## MnFeCo6 (Cmmm)
MEAM (force field) results
unit cell volume: 180.0 Å³
number of formula units Z: 2
volume per atom: 11.25 Å³

## MoSi2-type Al2Os
rSCAN results
unit-cell volume: 82.64 Å³
number of atoms in the cell: 6

## FeF3 (P2221, no. 17)
r²SCAN+U results
conventional cell volume: 88.24 Å³
number of formula units Z: 2

## CrP2 (P63/mmc, no. 194)
r2SCAN meta-GGA results
unit cell volume (Z = 2): 86.53 Å³
volume per atom: 14.42 Å³

## B2NP (P-6m2, no. 187)
r²SCAN+rVV10 results
cell volume V (4 atoms): 49.54 Å³

## Sr5Se4Te (Immm, no. 71)
AM05 results
unit cell volume (20 atoms): 629.5 Å³
volume per atom: 31.47 Å³

## In14Ag3Rh12 (P-3m1, no. 164)
r2SCAN meta-GGA results
unit cell volume: 498.8 Å³
number of formula units Z: 1

## VTi4N5 (C2/m, no. 12)
r2SCAN meta-GGA results
volume of the unit cell (Z = 2): 188.0 Å³

## ZnNi2Mo (P4/mmm, no. 123)
r2SCAN meta-GGA results
conventional cell volume: 49.06 Å³
number of atoms in the cell: 4

## BaCu3O4 (Cmmm)
r²SCAN+U+rVV10 results
unit-cell volume (16 atoms): 234.7 Å³

## WTa7Ge16 (P222, no. 16)
r2SCAN meta-GGA results
unit cell volume: 387.8 Å³
number of atoms in the cell: 24

## TaLi7O6 (R3, no. 146)
DFT (PBEsol) results
unit cell volume (hexagonal axes, Z = 3): 385.7 Å³
volume per atom: 9.184 Å³

## Zr4Mg3LiN8 (P-4m2, no. 115)
r2SCAN meta-GGA results
unit cell volume (Z = 1): 182.9 Å³

## Ga2Sc3YN6 (P2/m, no. 10)
rVV10 results
cell volume (Z = 1): 142.3 Å³

## PdNi3Te4 (P-3m1, no. 164)
r2SCAN meta-GGA results
cell volume V (Z = 1): 153.0 Å³
volume per atom: 19.13 Å³

## TaLaSn2O6 (R-3, no. 148)
SevenNet-0 (machine-learned potential) results
cell volume (hexagonal axes): 476.9 Å³
number of formula units Z: 3

## Be2GeSiN4 (Pc, no. 7)
HSE06 hybrid DFT results
volume of the conventional unit cell: 139.0 Å³
number of formula units Z: 2

## CsAsF4 (C2, no. 5)
PBEsol+D3(BJ) results
cell volume V (12 atoms): 236.6 Å³
volume per atom: 19.72 Å³

## CdCaCl4 (P2/m, no. 10)
PBE+D3(BJ) results
unit cell volume: 157.7 Å³
number of formula units Z: 1

## WTiLi2O6 (P4/m, no. 83)
DFT (PBEsol) results
volume of the unit cell: 105.1 Å³
number of atoms in the cell: 10

## Co2RhTa (P4/mmm, no. 123)
revPBE results
unit cell volume (4 atoms): 52.62 Å³

## Na2RbCsSeTe (P4mm, no. 99)
r²SCAN+SOC results
cell volume: 214.4 Å³
number of formula units Z: 1

## IrRu2Ti3 (I4/mmm, no. 139)
DFT (PBEsol) results
unit cell volume: 341.6 Å³
number of atoms in the cell: 24

## O3-type CrNaS2 (R-3m, no. 166)
MACE-MPA-0 (machine-learned potential) results
cell volume (hexagonal axes): 218.9 Å³
number of formula units Z: 3

## ScTl5Se4 (C2/m, no. 12)
r²SCAN+rVV10 results
unit-cell volume (20 atoms): 584.8 Å³
volume per atom: 29.24 Å³

## 1T-PtSe2 (P-3m1, no. 164)
PBE+D3(BJ) results
volume of the conventional unit cell (3 atoms): 59.25 Å³

## Al3AuSc2 (Pmm2, no. 25)
r²SCAN+rVV10 results
volume of the conventional unit cell: 109.6 Å³
number of atoms in the cell: 6
volume per atom: 18.26 Å³

## Ca2Sr3Ba6 (C2/m, no. 12)
r2SCAN meta-GGA results
cell volume V (Z = 2): 1327 Å³
volume per atom: 60.31 Å³

## SnGe3 (R3m)
PET-OMat-S (machine-learned potential) results
cell volume (hexagonal axes): 648.9 Å³
number of atoms in the cell: 24
volume per atom: 27.04 Å³

## CoCs3Cl5 (I4/mcm, no. 140)
DFT (PBE) results
cell volume (36 atoms): 1311 Å³

## Hg4MgS3Se2 (R3m, no. 160)
MACE-MPA-0 (machine-learned potential) results
cell volume V (hexagonal axes): 833.3 Å³
number of atoms in the cell: 30

## RhSb2 (P21/c, no. 14)
PET-MAD-S 1.6 (machine-learned potential) results
volume of the unit cell: 266.8 Å³
number of atoms in the cell: 12